Simulation summary

Al₂Os in No. 70
functional: HSEsol
unit cell volume: 325.2 Å³
number of atoms in the cell: 24
volume per atom: 13.55 Å³

ZrHfC₂ in No. 123
functional: MACE-MPA-0 (machine-learned potential)
unit cell volume: 51.58 Å³
number of formula units Z: 1

SrPtHg8 in P4/mmm
functional: r2SCAN
unit cell volume: 245.4 Å³
number of formula units Z: 1

In2NP in Pmc21
functional: PBEsol
unit cell volume (8 atoms): 159.4 Å³

ZrTlRb₂OF₅ in No. 107
functional: r2SCAN
unit cell volume: 410.8 Å³
number of atoms in the cell: 20
volume per atom: 20.54 Å³

Sc7HfMo12O48 in P1
functional: r2SCAN
unit cell volume: 1244 Å³
number of atoms in the cell: 68
volume per atom: 18.29 Å³

Cr₂LaSiGeC in No. 99
functional: r2SCAN
unit cell volume (Z = 1): 92.25 Å³
volume per atom: 15.38 Å³

wurtzite MgS in No. 186
functional: PBEsol
unit cell volume (Z = 2): 90.09 Å³

Te₂O₅ in No. 4
functional: r²SCANh
unit cell volume: 197.7 Å³
number of atoms in the cell: 14

InBa₂SbS₅ in No. 36
functional: PBEsol
unit cell volume (36 atoms): 941.7 Å³

BaHgGeS4 in Ama2
functional: r²SCAN+rVV10
unit cell volume (28 atoms): 741.4 Å³

AlAgTi₂ in No. 156
functional: r2SCAN
unit cell volume: 67.15 Å³
number of formula units Z: 1

HgMg₂SSe₂ in No. 156
functional: r2SCAN
unit cell volume (Z = 1): 156.7 Å³

In₂SnSe₄ in No. 166
functional: rev-vdW-DF2
remark: doubtful: two programs disagree under rev-vdW-DF2
unit cell volume (hexagonal axes): 549.9 Å³
number of formula units Z: 3

Au₄Ni₃ in No. 139
functional: r2SCAN
unit cell volume: 203.4 Å³
number of atoms in the cell: 14

AlW₂V₃ in No. 123
functional: WC
unit cell volume (6 atoms): 85.93 Å³

NbSnH₄ in No. 166
functional: PBEsol
unit cell volume (hexagonal axes, Z = 3): 154.8 Å³
volume per atom: 8.598 Å³

CdScCsF₆ in No. 149
functional: mBEEF
unit cell volume: 188.0 Å³
number of atoms in the cell: 9

Pt₂TiLaGe₂ in No. 164
functional: r2SCAN
unit cell volume (Z = 1): 115.0 Å³

Hg₄O₂BrF in No. 2
functional: r²SCAN+rVV10
unit cell volume: 319.4 Å³
number of formula units Z: 2
volume per atom: 19.96 Å³

Dy2FeSn3 in P63/mmc
functional: PBE
unit cell volume: 277.9 Å³
number of atoms in the cell: 12

Au₂Pt₂La in No. 71
functional: PET-MAD-S 1.6 (machine-learned potential)
remark: doubtful: it relaxed to a cell whose proportions differ from the given one's by over 8%
unit cell volume (Z = 2): 203.6 Å³

Ta2NbSe6H3 in Cm
functional: HSE06+D3
unit cell volume: 402.3 Å³
number of formula units Z: 2

Mo₇Ta in No. 123
functional: SevenNet-0 (machine-learned potential)
unit cell volume: 129.5 Å³
number of formula units Z: 1

ZrGeSi in No. 187
functional: r2SCAN
unit cell volume: 53.34 Å³
number of formula units Z: 1

ZrPbS₃ in No. 62
functional: LDA
unit cell volume (20 atoms): 446.6 Å³

AuRb in No. 141
functional: r2SCAN
unit cell volume: 578.2 Å³
number of formula units Z: 8

Al₆CdZn₂W₃ in No. 69
functional: PET-OMAD-S (machine-learned potential)
unit cell volume (Z = 4): 721.4 Å³

chalcopyrite GaAgS₂
functional: HSE06
unit cell volume (16 atoms): 348.3 Å³

TaZrSrBaO₆ in No. 216
functional: r2SCAN
unit cell volume: 559.5 Å³
number of formula units Z: 4

Ni3ZnGa2 in P-3m1
functional: r2SCAN
unit cell volume: 70.86 Å³
number of atoms in the cell: 6
volume per atom: 11.81 Å³

Rh₂BaP₄ in No. 139
functional: r2SCAN
unit cell volume (14 atoms): 265.0 Å³